rhombohedral ScGaCO (R$\bar{3}$m) | LDA (remark: doubtful: it includes the strain energy of another functional's geometry) | E$_{form}$ -1.6 eV atom⁻¹
trigonal Cs$_{2}$MoBr$_{6}$ (P$\bar{3}$m1) | PBEsol | E$_{form}$ -1.3 eV atom⁻¹
monoclinic Rb$_{3}$AuCl$_{6}$ (P2$_{1}$/c) | r²SCAN+rVV10 | E$_{form}$ -1.6 eV atom⁻¹
orthorhombic dimolybdenum pentoxide (Cmm2) | r²SCAN+U | E$_{form}$ -1.9 eV atom⁻¹
C12H13CuN3O8 (P-1) | r²SCAN+rVV10 | E$_{form}$ -0.4 eV atom⁻¹
orthorhombic BaAgGe (Pmma) | r²SCAN | E$_{form}$ -0.5 eV atom⁻¹
Y4LuSb5 (I4/m) | MACE-MPA-0 (machine-learned potential) | E$_{form}$ -1.1 eV atom⁻¹
Pb2HgSTe2 (P-3m1) | PET-OMat-S (machine-learned potential) | E$_{form}$ -0.3 eV atom⁻¹
monoclinic Fe$_{6}$Co$_{4}$NiPt (C2/m) | PBEsol | E$_{form}$ 0.0 eV atom⁻¹
rhombohedral Sc$_{12}$MoC$_{7}$ (R$\bar{3}$) | r²SCAN | E$_{form}$ -0.5 eV atom⁻¹
tetragonal MnPd$_{9}$Cu$_{2}$ (P4/mmm) | r²SCAN | E$_{form}$ -0.2 eV atom⁻¹
monoclinic BaAgInSe$_{3}$ (P2$_{1}$/m) | r²SCAN+rVV10 | E$_{form}$ -1.1 eV atom⁻¹
WRuPtNi (I-4m2) | HSE06 | E$_{form}$ -0.2 eV atom⁻¹
V3C (Pnma) | LDA (remark: doubtful: it includes the strain energy of another functional's geometry) | E$_{form}$ -0.4 eV atom⁻¹
tetragonal MnFe$_{2}$Al$_{3}$ (P4/mmm) | WC | E$_{form}$ -0.3 eV atom⁻¹
monoclinic YSiF$_{7}$ (P2$_{1}$) | r²SCAN | E$_{form}$ -3.9 eV atom⁻¹